First-principles data

At the r2SCAN+rVV10 level, SrAs2Se4 in P1, No. 1 shows an average QTAIM charge of Sr of 1.53 e, an average QTAIM charge of As of 0.52 e and an average QTAIM charge of Se of -0.64 e.

According to r2SCAN, layered hexagonal MgMoN2 has a Fröhlich coupling constant α for holes of 0.288, a binding energy of the hole polaron of 20 meV and a hole polaron effective mass of 0.45 m₀.

According to r2SCAN, Cu2SnO3 in Imm2, No. 44 has an enthalpy of formation of -0.85 eV per atom.

At the PBEsol level, Ti4NbCo5 in P4/mmm, No. 123 (P = 4 GPa) shows a relative volume change of -1.739 %.

At the r2SCAN level, Pr(SO4)Cl in P2_1/c, No. 14 shows a root mean square displacement (RMSD) of Pr along the crystallographic a axis at 298 K of 0.077 Å, a √⟨u_b²⟩ of Pr at 298 K of 0.078 Å, a r.m.s. amplitude of thermal vibration of Pr along the c-axis at T = 298 K of 0.095 Å, a root mean square displacement (RMSD) of S along the crystallographic a axis at 298 K of 0.072 Å, a √⟨u_b²⟩ of S at 298 K of 0.077 Å and a r.m.s. amplitude of thermal vibration of S along the c-axis at T = 298 K of 0.086 Å.

At the r2SCAN+rVV10 level, Cs2TcBr6 in Fm-3m, No. 225 shows an electron DOS mass m_de of 3.0 m₀, a N_c at 300 K of 1.3e+20 per cm³, an energy of the next same-spin conduction band above the lowest conduction band of 0.09 eV, an effective mass of holes of 2.8 m₀, a m_dh* of 5.0 m₀ and a VB effective density of states at 300 K of 2.8e+20 per cm³.

According to r2SCAN, TaNbNi2Si2 in Pmn2_1, No. 31 (P = 12 GPa) has a distance from Si to its farthest first-shell neighbor of 2.613 Å and a relative volume change of -4.618 %.

According to r2SCAN+rVV10 with HSE06 band edges, N replacing S (N_S) in Bi2AsS2 in C2/m, No. 12 (Wyckoff position 4i (0.47, 0, 0.76), at the chemical potential limit that most favours the defect) has a defect formation enthalpy with the Fermi energy at midgap of 2.48 eV.